Calculations on AuAlSn in #129 with r2SCAN yield a ρ × λ (worst axis) of 14.5 ×10⁻¹⁶ Ω m².
Calculations on a substitutional bromine impurity at the tellurium site in Zr6RuTe2 in #157 (1 out of 6) with rev-vdW-DF2 (remark: doubtful: it includes the strain energy of another functional's geometry) yield a ΔE_sub of 1.23 eV.
Calculations on MgCuGe in #139 with r2SCAN yield an electric field gradient V_zz at Mg of -0.86 ×10²¹ V/m², a Mg-site field-gradient asymmetry parameter of 0.00, a magnitude of C_Q(Mg) of 4.13 MHz, a highest pure quadrupole resonance frequency of magnesium of 1.24 MHz, an electric field gradient V_zz at Cu of -1.13 ×10²¹ V/m² and a Cu-site field-gradient asymmetry parameter of 0.12.
Calculations on SrLa2RhO6 in P21/c with r2SCAN yield a hole effective mass along [010] of 2.2 m0, a hole effective mass at 24° from the normal to the bc plane of 2.4 m0 and a m*_h (4° off [10−1]) of 4.4 m0.
Calculations on the (101) surface of CaPdSn in Pnma (ending in Ca over Pd, Ca and Sn) with r2SCAN yield a work function φ of 3.03 eV.
With r²SCAN+rVV10, we obtain for NbS2 in P-6m2 a shortest Nb–S distance of 2.48 angstrom.
Calculations on Zr6ZnIn in #200 with r2SCAN yield a CIELAB lightness L* of 83, an a* value of 3, a yellowness (b*) of -1 and a C* (CIELAB color) of 3.
With HSE06, we obtain for Gd2La2O3N in #6 a magnetic moment per atom of 1.75 μ_B/atom.
With r2SCAN, we obtain for RbK3(SeO3)2 in P-3 an energy above the hull (EAH) of 11 meV/atom, an E_coh per atom of 3.71 eV per atom and a mass density of 3.17 g/cm3.
Calculations on Ti(TeO3)2 in #14 with r2SCAN yield a single-crystal elastic constant C11 of 92.8 GPa, a single-crystal elastic constant C12 of 32.2 GPa, a single-crystal elastic constant C13 of 18.6 GPa, a single-crystal elastic constant C22 of 91.8 GPa, a single-crystal elastic constant C23 of 46.3 GPa and a single-crystal elastic constant C33 of 49.5 GPa.
Calculations on lanthanum aluminate (LaAlO3) in #140 with HSE06 yield a theoretical band gap of 4.94 eV. When LaAlO3 (phase not stated) is measured, the band gap is 5.8 eV.
With PET-MAD-S 1.6 (machine-learned potential), we obtain for In2Al3As2Sb3 in #44 a K_0 of 53 GPa.